Formula, Space group, Method, Result
Ga2SbPAs2, "P3m1, no. 156", DFT-PBEsol, unit cell volume 294.1 Å³; number of formula units Z 2
MgGa2O4 (magnesium gallium oxide), "Cmcm, no. 63", DFT-HSE06, unit cell volume (Z = 4) 262.0 Å³; volume per atom 9.357 Å³
Al3N2P, "P3m1, no. 156", DFT-r2SCAN, unit cell volume (12 atoms) 159.1 Å³; volume per atom 13.26 Å³
YGG garnet, -, revTPSS, unit cell volume 1882 Å³; number of atoms in the cell 160; volume per atom 11.76 Å³
MgZnO2, "P3m1, no. 156", rigid-ion Morse (force field), unit cell volume 47.37 Å³; number of atoms in the cell 4
CaMnSi, "P4/nmm, no. 129", SevenNet-0 (machine-learned potential), unit cell volume 116.8 Å³; number of formula units Z 2; volume per atom 19.47 Å³
LiBeSb, "F-43m, no. 216", DFT-HSE06, unit cell volume 200.5 Å³; number of atoms in the cell 12
RbKSb2F8, "C2, no. 5", DFT-r2SCAN, unit cell volume 451.1 Å³; number of formula units Z 2; volume per atom 18.79 Å³